Computed values

| Formula | Symmetry | Method | Result |
|---|---|---|---|
| La2CdPtO6 | P21/c | r²SCAN shifted to the HSE06 gap | RI at 589 nm (52° from the c axis) 2.29; principal refractive index at 589 nm (17° from a) 2.33; refractive index along the b axis at 589 nm 2.35 |
| NaPmIn2I6 | R3 | r²SCAN+rVV10 shifted to the HSE06 gap | ordinary-ray index of refraction at a wavelength of 589 nm 2.34; refractive index for 589 nm light polarised parallel to the c-axis 2.25 |
| Mn5V2O8(OH)4 | C2/m | r²SCAN+U shifted to the HSE06 gap | n(589 nm, E nearly ⊥ ac) 2.12; RI at 589 nm (35° from the c axis) 2.15; principal refractive index at 589 nm (27° from a) 2.16 |
| RbCuMnS2 | I-4m2 | r²SCAN shifted to the HSE06 gap | ordinary-ray index of refraction at a wavelength of 589 nm 2.51; refractive index for 589 nm light polarised parallel to the c-axis 2.25 |